LiSc$_2$TaO$_6$ (R3, No. 146) by optPBE-vdW => volume of the conventional unit cell (hexagonal axes, 30 atoms) 355.2 Å³
CsTiTe$_2$ (C2/c, No. 15) by SCAN+rVV10 => volume of the conventional unit cell 653.6 Å³, number of atoms in the cell 16, volume per atom 40.85 Å³
MgV$_5$O$_{12}$ (C2, No. 5) by DFT (r2SCAN) => volume of the conventional unit cell (Z = 2) 479.2 Å³
Na$_4$CuPdF$_8$ (P$\bar{1}$, No. 2) by MACE-MPA-0+D3(BJ) (machine-learned potential) => volume of the conventional unit cell 181.4 Å³, number of atoms in the cell 14
MgSe (R3m) by SCAN => volume of the conventional unit cell (hexagonal axes, Z = 9) 468.5 Å³
PdPtNi2Si4 (P1) by DFT (PBEsol) => volume of the conventional unit cell (8 atoms) 106.4 Å³
thiourea phase I (CH$_4$N$_2$S) by r²SCAN+D3(BJ) => volume of the conventional unit cell 338.3 Å³, number of formula units Z 4
NbAlB (Cmcm) by DFT (r2SCAN) => volume of the conventional unit cell (12 atoms) 151.6 Å³
In$_3$NSb$_2$ (Immm, No. 71) by SCAN => volume of the conventional unit cell 279.6 Å³, number of formula units Z 2
Dy$_4$NiGa$_{12}$ (Im$\bar{3}$m, No. 229) by DFT (r2SCAN) => volume of the conventional unit cell 614.0 Å³, number of atoms in the cell 34
Co$_6$Ga$_2$Al (C2/m, No. 12) by DFT (PBEsol) => volume of the conventional unit cell 204.8 Å³, number of atoms in the cell 18, volume per atom 11.38 Å³
Cs$_8$AgAuBr$_6$ (Immm, No. 71) by vdW-DF2 => volume of the conventional unit cell (Z = 2) 1599 Å³, volume per atom 49.98 Å³
MgRh2Al (Fm-3m) by DFT (PBEsol) => volume of the conventional unit cell 219.2 Å³, number of formula units Z 4, volume per atom 13.70 Å³
BaCu$_9$Al$_4$ (I4/mcm, No. 140) by DFT (r2SCAN) => volume of the conventional unit cell (Z = 4) 829.4 Å³
BaAg$_2$InSn (I$\bar{4}$m2, No. 119) by DFT (PBEsol) => volume of the conventional unit cell (10 atoms) 259.8 Å³
ScTaC2 (R-3m) by PET-OMat-S (machine-learned potential) => volume of the conventional unit cell (hexagonal axes, 12 atoms) 141.4 Å³
Y$_2$Pt$_3$PdAl$_2$ (P3m1, No. 156) by MACE-MPA-0 (machine-learned potential) => volume of the conventional unit cell 153.5 Å³, number of formula units Z 1
RbKSn$_2$As$_2$ (P3m1, No. 156) by r²SCAN+rVV10 => volume of the conventional unit cell (6 atoms) 191.9 Å³
TiVFe4 (F-43m) by DFT (r2SCAN) => volume of the conventional unit cell 310.8 Å³, number of formula units Z 4
PaPtBe (P6$_3$/mmc, No. 194) by DFT (r2SCAN) => volume of the conventional unit cell 105.8 Å³, number of formula units Z 2
In$_3$GaP$_3$As (R3m, No. 160) by hybrid DFT (HSE06) => volume of the conventional unit cell (hexagonal axes, 24 atoms) 600.5 Å³
ferroelectric lithium niobate by DFT (PBEsol) => volume of the conventional unit cell (hexagonal axes, 30 atoms) 315.2 Å³
Mg$_5$Rh$_6$Te (Cmmm, No. 65) by PET-OMat-S (machine-learned potential) => volume of the conventional unit cell 370.6 Å³, number of atoms in the cell 24, volume per atom 15.44 Å³
PtSnS$_4$ (C2/m, No. 12) by r²SCAN+rVV10 => volume of the conventional unit cell 251.4 Å³, number of formula units Z 2, volume per atom 20.95 Å³